Computed values

Pt2CaSr7O12 (space group R32) by r²SCAN → Sr c-axis RMS displacement at 298 K 0.076 Å, rms displacement of Sr perpendicular to c at 298 K 0.078 Å, Ca c-axis RMS displacement at 298 K 0.065 Å, rms displacement of Ca perpendicular to c at 298 K 0.080 Å, Pt c-axis RMS displacement at 298 K 0.053 Å, rms displacement of Pt perpendicular to c at 298 K 0.057 Å
Ag3TiF7 (space group R3m) by r²SCAN → Ag c-axis RMS displacement at 298 K 0.110 Å, rms displacement of Ag perpendicular to c at 298 K 0.127 Å, Ti c-axis RMS displacement at 298 K 0.089 Å, rms displacement of Ti perpendicular to c at 298 K 0.096 Å, F c-axis RMS displacement at 298 K 0.123 Å, rms displacement of F perpendicular to c at 298 K 0.139 Å
ScHBrCl (space group P6_3mc) by r2SCAN+rVV10 → Sc c-axis RMS displacement at 298 K 0.106 Å, rms displacement of Sc perpendicular to c at 298 K 0.079 Å, H c-axis RMS displacement at 298 K 0.163 Å, rms displacement of H perpendicular to c at 298 K 0.133 Å, Br c-axis RMS displacement at 298 K 0.105 Å, rms displacement of Br perpendicular to c at 298 K 0.093 Å
NH4B3O5 (space group C2/c) by r²SCAN → r.m.s. amplitude of vibration of boron parallel to the a axis at 298 K 0.077 Å, b-axis RMS displacement of B at 298 K 0.068 Å, B c-axis RMS displacement at 298 K 0.074 Å, r.m.s. amplitude of vibration of oxygen parallel to the a axis at 298 K 0.086 Å, b-axis RMS displacement of O at 298 K 0.077 Å, O c-axis RMS displacement at 298 K 0.086 Å
calcium hydrogen difluoride (space group Fddd) by r²SCAN → r.m.s. amplitude of vibration of fluorine parallel to the a axis at 298 K 0.110 Å, b-axis RMS displacement of F at 298 K 0.129 Å, F c-axis RMS displacement at 298 K 0.150 Å
ScGaTeO6 (space group P-31c) by r²SCAN → Sc c-axis RMS displacement at 298 K 0.061 Å, rms displacement of Sc perpendicular to c at 298 K 0.066 Å, Ga c-axis RMS displacement at 298 K 0.076 Å, rms displacement of Ga perpendicular to c at 298 K 0.056 Å, Te c-axis RMS displacement at 298 K 0.056 Å, rms displacement of Te perpendicular to c at 298 K 0.049 Å
RuAsTe (space group P21/c) by r²SCAN → r.m.s. amplitude of vibration of tellurium parallel to the a axis at 298 K 0.061 Å, b-axis RMS displacement of Te at 298 K 0.058 Å, Te c-axis RMS displacement at 298 K 0.061 Å
copper(II) bromide (space group C2/m) by r2SCAN+rVV10 → r.m.s. amplitude of vibration of copper parallel to the a axis at 298 K 0.184 Å, b-axis RMS displacement of Cu at 298 K 0.114 Å, Cu c-axis RMS displacement at 298 K 0.195 Å, r.m.s. amplitude of vibration of bromine parallel to the a axis at 298 K 0.161 Å, b-axis RMS displacement of Br at 298 K 0.122 Å, Br c-axis RMS displacement at 298 K 0.164 Å
FeZrP (space group Pnma) by r²SCAN → r.m.s. amplitude of vibration of zirconium parallel to the a axis at 298 K 0.059 Å, b-axis RMS displacement of Zr at 298 K 0.059 Å, Zr c-axis RMS displacement at 298 K 0.058 Å, r.m.s. amplitude of vibration of iron parallel to the a axis at 298 K 0.067 Å, b-axis RMS displacement of Fe at 298 K 0.086 Å, Fe c-axis RMS displacement at 298 K 0.066 Å
magnesium hafnate (space group R3c) by r²SCAN → Mg c-axis RMS displacement at 298 K 0.077 Å, rms displacement of Mg perpendicular to c at 298 K 0.070 Å, Hf c-axis RMS displacement at 298 K 0.057 Å, rms displacement of Hf perpendicular to c at 298 K 0.055 Å, O c-axis RMS displacement at 298 K 0.074 Å, rms displacement of O perpendicular to c at 298 K 0.069 Å
Ba2La4CuPtO10 (space group Cmmm) by r²SCAN → r.m.s. amplitude of vibration of copper parallel to the a axis at 298 K 0.078 Å, b-axis RMS displacement of Cu at 298 K 0.069 Å, Cu c-axis RMS displacement at 298 K 0.061 Å, r.m.s. amplitude of vibration of platinum parallel to the a axis at 298 K 0.060 Å, b-axis RMS displacement of Pt at 298 K 0.071 Å, Pt c-axis RMS displacement at 298 K 0.055 Å
CaSr2O3 (space group Fddd) by r²SCAN → r.m.s. amplitude of vibration of strontium parallel to the a axis at 298 K 0.074 Å, b-axis RMS displacement of Sr at 298 K 0.074 Å, Sr c-axis RMS displacement at 298 K 0.074 Å, r.m.s. amplitude of vibration of calcium parallel to the a axis at 298 K 0.078 Å, b-axis RMS displacement of Ca at 298 K 0.079 Å, Ca c-axis RMS displacement at 298 K 0.079 Å
carbon nitride imide (C2HN3) by r²SCAN → r.m.s. amplitude of vibration of carbon parallel to the a axis at 298 K 0.049 Å, b-axis RMS displacement of C at 298 K 0.048 Å, C c-axis RMS displacement at 298 K 0.046 Å, r.m.s. amplitude of vibration of hydrogen parallel to the a axis at 298 K 0.110 Å, b-axis RMS displacement of H at 298 K 0.157 Å, H c-axis RMS displacement at 298 K 0.108 Å
NiBaGe (space group Pnma) by r²SCAN → r.m.s. amplitude of vibration of barium parallel to the a axis at 298 K 0.116 Å, b-axis RMS displacement of Ba at 298 K 0.128 Å, Ba c-axis RMS displacement at 298 K 0.113 Å, r.m.s. amplitude of vibration of nickel parallel to the a axis at 298 K 0.112 Å, b-axis RMS displacement of Ni at 298 K 0.083 Å, Ni c-axis RMS displacement at 298 K 0.108 Å
IrInO4 (space group P2_1/c) by r²SCAN → r.m.s. amplitude of vibration of indium parallel to the a axis at 298 K 0.073 Å, b-axis RMS displacement of In at 298 K 0.071 Å, In c-axis RMS displacement at 298 K 0.065 Å, r.m.s. amplitude of vibration of iridium parallel to the a axis at 298 K 0.051 Å, b-axis RMS displacement of Ir at 298 K 0.049 Å, Ir c-axis RMS displacement at 298 K 0.047 Å
AgFe3S2O14H6 (space group R-3m) by r2SCAN+U → S c-axis RMS displacement at 298 K 0.069 Å, rms displacement of S perpendicular to c at 298 K 0.087 Å, O c-axis RMS displacement at 298 K 0.105 Å, rms displacement of O perpendicular to c at 298 K 0.107 Å
lithium tetraborate (space group I4_1cd) by r²SCAN → Li c-axis RMS displacement at 298 K 0.141 Å, rms displacement of Li perpendicular to c at 298 K 0.125 Å, B c-axis RMS displacement at 298 K 0.087 Å, rms displacement of B perpendicular to c at 298 K 0.075 Å, O c-axis RMS displacement at 298 K 0.101 Å, rms displacement of O perpendicular to c at 298 K 0.082 Å
olivine Mn2GeS4 by r²SCAN → r.m.s. amplitude of vibration of sulfur parallel to the a axis at 298 K 0.099 Å, b-axis RMS displacement of S at 298 K 0.100 Å, S c-axis RMS displacement at 298 K 0.091 Å
KCoPO4·H2O (space group Pc) by r2SCAN+U → r.m.s. amplitude of vibration of potassium parallel to the a axis at 298 K 0.120 Å, b-axis RMS displacement of K at 298 K 0.140 Å, K c-axis RMS displacement at 298 K 0.127 Å, r.m.s. amplitude of vibration of cobalt parallel to the a axis at 298 K 0.093 Å, b-axis RMS displacement of Co at 298 K 0.090 Å, Co c-axis RMS displacement at 298 K 0.086 Å
ABW-type LiZnPO4·H2O by r²SCAN → r.m.s. amplitude of vibration of lithium parallel to the a axis at 298 K 0.137 Å, b-axis RMS displacement of Li at 298 K 0.133 Å, Li c-axis RMS displacement at 298 K 0.130 Å, r.m.s. amplitude of vibration of zinc parallel to the a axis at 298 K 0.105 Å, b-axis RMS displacement of Zn at 298 K 0.113 Å, Zn c-axis RMS displacement at 298 K 0.117 Å
pseudolyonsite (copper(II) orthovanadate) by r²SCAN → r.m.s. amplitude of vibration of oxygen parallel to the a axis at 298 K 0.087 Å, b-axis RMS displacement of O at 298 K 0.085 Å, O c-axis RMS displacement at 298 K 0.103 Å
Sc3P (space group Pnma) by r²SCAN → r.m.s. amplitude of vibration of scandium parallel to the a axis at 298 K 0.087 Å, b-axis RMS displacement of Sc at 298 K 0.082 Å, Sc c-axis RMS displacement at 298 K 0.089 Å, r.m.s. amplitude of vibration of phosphorus parallel to the a axis at 298 K 0.073 Å, b-axis RMS displacement of P at 298 K 0.083 Å, P c-axis RMS displacement at 298 K 0.091 Å
CaAl2Si2-type Cd2BaAs2 by r2SCAN+rVV10 → Ba c-axis RMS displacement at 298 K 0.100 Å, rms displacement of Ba perpendicular to c at 298 K 0.097 Å, Cd c-axis RMS displacement at 298 K 0.109 Å, rms displacement of Cd perpendicular to c at 298 K 0.110 Å, As c-axis RMS displacement at 298 K 0.097 Å, rms displacement of As perpendicular to c at 298 K 0.094 Å
KSrBe2B2O6F (space group P6_3/m) by r²SCAN → B c-axis RMS displacement at 298 K 0.092 Å, rms displacement of B perpendicular to c at 298 K 0.070 Å, O c-axis RMS displacement at 298 K 0.133 Å, rms displacement of O perpendicular to c at 298 K 0.078 Å, F c-axis RMS displacement at 298 K 0.085 Å, rms displacement of F perpendicular to c at 298 K 0.136 Å
TlKCl4 (space group I4_1/a) by r2SCAN+rVV10 → K c-axis RMS displacement at 298 K 0.178 Å, rms displacement of K perpendicular to c at 298 K 0.184 Å, Tl c-axis RMS displacement at 298 K 0.182 Å, rms displacement of Tl perpendicular to c at 298 K 0.161 Å, Cl c-axis RMS displacement at 298 K 0.186 Å, rms displacement of Cl perpendicular to c at 298 K 0.203 Å
Y3Ba2Si2O8F5 (space group Pba2) by r²SCAN → r.m.s. amplitude of vibration of silicon parallel to the a axis at 298 K 0.070 Å, b-axis RMS displacement of Si at 298 K 0.066 Å, Si c-axis RMS displacement at 298 K 0.070 Å, r.m.s. amplitude of vibration of oxygen parallel to the a axis at 298 K 0.092 Å, b-axis RMS displacement of O at 298 K 0.088 Å, O c-axis RMS displacement at 298 K 0.093 Å
Ti3InN (space group Cmcm) by r²SCAN → r.m.s. amplitude of vibration of titanium parallel to the a axis at 298 K 0.065 Å, b-axis RMS displacement of Ti at 298 K 0.070 Å, Ti c-axis RMS displacement at 298 K 0.067 Å, r.m.s. amplitude of vibration of indium parallel to the a axis at 298 K 0.074 Å, b-axis RMS displacement of In at 298 K 0.068 Å, In c-axis RMS displacement at 298 K 0.070 Å
BaUO6PF (space group P2_1/c) by r²SCAN → r.m.s. amplitude of vibration of barium parallel to the a axis at 298 K 0.131 Å, b-axis RMS displacement of Ba at 298 K 0.108 Å, Ba c-axis RMS displacement at 298 K 0.112 Å, r.m.s. amplitude of vibration of uranium parallel to the a axis at 298 K 0.069 Å, b-axis RMS displacement of U at 298 K 0.073 Å, U c-axis RMS displacement at 298 K 0.091 Å
Ba3Cr2WO9 (space group P63/mmc) by r2SCAN+U → Ba c-axis RMS displacement at 298 K 0.079 Å, rms displacement of Ba perpendicular to c at 298 K 0.073 Å, Cr c-axis RMS displacement at 298 K 0.055 Å, rms displacement of Cr perpendicular to c at 298 K 0.058 Å, W c-axis RMS displacement at 298 K 0.049 Å, rms displacement of W perpendicular to c at 298 K 0.051 Å
Ag2MnSiSe4 (space group Pmn21) by r2SCAN+rVV10 → r.m.s. amplitude of vibration of silicon parallel to the a axis at 298 K 0.116 Å, b-axis RMS displacement of Si at 298 K 0.122 Å, Si c-axis RMS displacement at 298 K 0.117 Å, r.m.s. amplitude of vibration of selenium parallel to the a axis at 298 K 0.150 Å, b-axis RMS displacement of Se at 298 K 0.141 Å, Se c-axis RMS displacement at 298 K 0.138 Å
V2OF4 (space group C2/c) by r2SCAN+U → r.m.s. amplitude of vibration of vanadium parallel to the a axis at 298 K 0.073 Å, b-axis RMS displacement of V at 298 K 0.075 Å, V c-axis RMS displacement at 298 K 0.071 Å, r.m.s. amplitude of vibration of oxygen parallel to the a axis at 298 K 0.078 Å, b-axis RMS displacement of O at 298 K 0.095 Å, O c-axis RMS displacement at 298 K 0.098 Å
CoNiCa2Si4O12 (space group C2) by r2SCAN+U → r.m.s. amplitude of vibration of oxygen parallel to the a axis at 298 K 0.079 Å, b-axis RMS displacement of O at 298 K 0.082 Å, O c-axis RMS displacement at 298 K 0.077 Å